crystal; space group; case; functional; result
GdV0.125Ti0.875O3; Pnma; disordered solid solution; r²SCAN+U; "mean sizes of spin moments in atomic spheres (Gd) 6.82 μB; mean sizes of spin moments in atomic spheres (Ti) 0.62 μB; mean sizes of spin moments in atomic spheres (V) 1.82 μB"
W0.25Cr0.75; Im-3m; disordered solid solution; DFT (r2SCAN); "mean sizes of spin moments in atomic spheres (Cr) 2.21 μB; mean sizes of spin moments in atomic spheres (W) 0.65 μB"